## Ca2HgBr6 in C2/m, sheet, 4 layers
MACE-MPA-0+D3(BJ) (machine-learned potential) results
cleavage energy E$_{cl}$: 0.19 J/m2

## CaCdI4 in C2/m, sheet, 1 layer
HSE06+D3 results
cleavage energy E$_{cl}$: 0.12 J/m2

## GeScTe$_3$ in P2$_1$/m, No. 11, 2D slab, 1 ML
DFT-LDA results
cleavage energy E$_{cl}$: 0.25 J/m2

## Nb$_2$S$_5$SeW in Cm, No. 8, 2D slab, 1 ML
r²SCAN+D3(BJ) results
cleavage energy E$_{cl}$: 0.46 J/m2

## I$_6$Na$_2$U in R$\bar{3}$, No. 148, 2D slab, 2L
r²SCAN+D3(BJ) results
remark: doubtful: the reference from which the result counts may be unsound
cleavage energy E$_{cl}$: 0.03 J/m2

## AlB$_2$N$_3$ in P6$_3$/mcm, No. 193, 2D slab, 5L
rVV10 results
cleavage energy E$_{cl}$: 0.37 J/m2

## SeTe$_2$ in P6$_3$mc, No. 186, 2D slab, 2L
SevenNet-l3i5+D3(BJ) (machine-learned potential) results
cleavage energy E$_{cl}$: 0.54 J/m2

## CuO$_2$ in R$\bar{3}$m, No. 166, 2D slab, 4L
r²SCAN+D3(BJ) results
cleavage energy E$_{cl}$: 0.61 J/m2

## Hf$_2$SSe$_3$ in Pmn2$_1$, No. 31, 2D slab, 3L
r²SCAN+D3(BJ) results
cleavage energy E$_{cl}$: 0.34 J/m2

## InSe$_2$ in C2/m, No. 12, 2D slab, 1 ML
PET-OMat-S+D3(BJ) (machine-learned potential) results
cleavage energy E$_{cl}$: 0.37 J/m2

## Ga$_2$In$_2$Se$_3$Te in Pm, No. 6, 2D slab, 2L
vdW-DF results
cleavage energy E$_{cl}$: 0.20 J/m2

## ZrSnSe4 in P21/m, sheet, 1 layer
rVV10 results
cleavage energy E$_{cl}$: 0.37 J/m2

## AgCrP$_2$S$_6$ in P2/c, No. 13, 2D slab, 2L
r²SCAN+rVV10 results
remark: not the ground state
cleavage energy E$_{cl}$: 0.28 J/m2

## La2GeI2 in P-3m1, sheet, 3 layers
rVV10 results
cleavage energy E$_{cl}$: 0.27 J/m2

## Bi$_3$S$_2$SbTe$_4$ in Pm, No. 6, 2D slab, 2L
PET-OMAD-S+D3(BJ) (machine-learned potential) results
cleavage energy E$_{cl}$: 0.72 J/m2

## As$_2$CV$_2$ in R$\bar{3}$m, No. 166, 2D slab, 2L
r²SCAN+D3(BJ) results
cleavage energy E$_{cl}$: 0.55 J/m2

## PtSe$_6$SnTi in P312, No. 149, 2D slab, 4L
r²SCAN+rVV10 results
cleavage energy E$_{cl}$: 0.28 J/m2

## Al$_3$B$_5$N$_5$P$_3$ in Cm, No. 8, 2D slab, 1 ML
r²SCAN+D3(BJ) results
cleavage energy E$_{cl}$: 0.43 J/m2

## Br$_6$SrTh in Pmma, No. 51, 2D slab, 2L
PET-OMat-S+D3(BJ) (machine-learned potential) results
cleavage energy E$_{cl}$: 0.23 J/m2

## MoReSe$_4$ in Cm, No. 8, 2D slab, 1 ML
r²SCAN+D3(BJ) results
cleavage energy E$_{cl}$: 0.46 J/m2

## Pt3TeS4Se in R3, sheet, 2 layers
r²SCAN+D3(BJ) results
cleavage energy E$_{cl}$: 0.53 J/m2

## Sn2PtSe6 in C2/m, sheet, 2 layers
r²SCAN+rVV10 results
cleavage energy E$_{cl}$: 0.32 J/m2

## Cu2Bi2O2SSe in P4mm, sheet, 1 layer
r²SCAN+rVV10 results
cleavage energy E$_{cl}$: 2.03 J/m2

## Mo$_2$S$_2$SeTe in Cm, No. 8, 2D slab, 1 ML
r²SCAN+D3(BJ) results
cleavage energy E$_{cl}$: 0.43 J/m2

## orthorhombic ReWS4 in Pmmn, orthorhombic, ultrathin sheet, 2 ML
r²SCAN+rVV10 results
cleavage energy E$_{cl}$: 0.42 J/m2

## TaSe2 in R-3m, sheet, 2 layers
vdW-DF2 results
cleavage energy E$_{cl}$: 0.29 J/m2

## Hf$_2$S$_{10}$Sn$_2$Zr in Cm, No. 8, 2D slab, 1 ML
rVV10 results
cleavage energy E$_{cl}$: 0.35 J/m2

## ZrTeSe4 in P2/m, sheet, 2 layers
r²SCAN+D3(BJ) results
cleavage energy E$_{cl}$: 0.33 J/m2

## Cl$_4$MoOTl in C2, No. 5, 2D slab, 1 ML
r²SCAN+rVV10 results
cleavage energy E$_{cl}$: 0.24 J/m2

## GeP in R-3m, sheet, 2 layers
r²SCAN+D3(BJ) results
cleavage energy E$_{cl}$: 0.33 J/m2

## Hf$_2$S$_8$SnZr in C2/m, No. 12, 2D slab, 1 ML
rVV10 results
cleavage energy E$_{cl}$: 0.35 J/m2

## Cl$_2$HLa in R3m, No. 160, 2D slab, 1 ML
r²SCAN+D3(BJ) results
cleavage energy E$_{cl}$: 0.21 J/m2